Calculated properties

Task: estimate the r2SCAN result for Cu3Mn3S8 (space group R-3m).
Answer: formation enthalpy -0.6 eV per atom

Task: estimate the r2SCAN result for La(H2PO2)3 (space group P-1).
Answer: formation enthalpy -1.6 eV per atom

Q: What does PET-OMat-S (machine-learned potential) give for AlGaInP<sub>4</sub>Sb (space group Pm, no. 6)?
A: The formation enthalpy is -0.1 eV per atom.

Q: What does r2SCAN+U give for CuBe4CoO6 (space group P-3m1)?
A: The formation enthalpy is -2.4 eV per atom.